Crystal	Symmetry	Theory	Ag–Se nearest-neighbor distance [Å]	Po–Se nearest-neighbor distance [Å]
Ag2PoSe3	C2/c	r2SCAN+rVV10	2.81	2.87